DFT results

formula	symmetry	case	method	result
NbIn	I4/mmm, #139	neutral Va(Nb), 24 atoms per supercell	r²SCAN+SOC	density of states within about 0.4 eV of the Fermi energy 0.579 states/eV per atom
MgRhGa	P-62m	-	DFT (r2SCAN)	real part of the relative permittivity at 633 nm -11; optical dielectric constant (imaginary part, 633 nm) 18